Simulation summary

Crystal & Symmetry & Functional & Result \\
\hline
SrCN$_2$ & Pnnm, orthorhombic & r2SCANh & unit cell volume (Z = 6) 403.2 Å³ \\
KIrS2 & R3m & PET-OMAD-S+D3(BJ) (machine-learned potential) & unit cell volume (hexagonal axes) 227.2 Å³; number of formula units Z 3 \\
SnHg$_2$Zn$_2$Se$_5$ & R3m, rhombohedral & PET-OMat-S (machine-learned potential) & unit cell volume (hexagonal axes) 869.3 Å³; number of formula units Z 3 \\
TiMoCo$_6$ & Fm$\bar{3}$m, cubic & PBEsol & unit cell volume 351.4 Å³; number of formula units Z 4; volume per atom 10.98 Å³ \\
CaY4ON4 & I4/m & r2SCAN & unit cell volume (20 atoms) 291.4 Å³; volume per atom 14.57 Å³ \\
KAg$_2$SbS$_4$ & I$\bar{4}$2m, tetragonal & r2SCAN+D4 & unit cell volume 397.0 Å³; number of formula units Z 2 \\
GeCSi$_2$O$_8$ & C2, monoclinic & r2SCAN & unit cell volume 280.5 Å³; number of atoms in the cell 24 \\
GdMgRuB$_6$ & Pbam, orthorhombic & r2SCAN & unit cell volume 359.3 Å³; number of atoms in the cell 36 \\
orthorhombic Ga$_2$Se$_3$ & - & PBE & unit cell volume 263.2 Å³; number of formula units Z 2 \\
Re$_5$Os$_2$B$_4$ & R$\bar{3}$m, rhombohedral & r2SCAN & unit cell volume (hexagonal axes, 33 atoms) 382.5 Å³; volume per atom 11.59 Å³ \\
Li2BaY4Te6 & R3m & r2SCAN & unit cell volume (hexagonal axes, 39 atoms) 1155 Å³; volume per atom 29.61 Å³ \\
Th$_2$TcAuSnTe & R3m, rhombohedral & r2SCAN & unit cell volume (hexagonal axes, 18 atoms) 476.6 Å³ \\
TlHgNO$_3$Cl$_2$ & P6$_3$/mmc, hexagonal & PBEsol & unit cell volume 319.8 Å³; number of atoms in the cell 16 \\
Sc8Hf & I4/mmm & r2SCAN & unit cell volume 445.3 Å³; number of atoms in the cell 18 \\
Se & P3$_1$21, trigonal & LDA & unit cell volume 68.75 Å³; number of atoms in the cell 3; volume per atom 22.92 Å³ \\
ZrTa2Mo6 & P-31m & PET-OMat-S (machine-learned potential) & unit cell volume 151.5 Å³; number of atoms in the cell 9 \\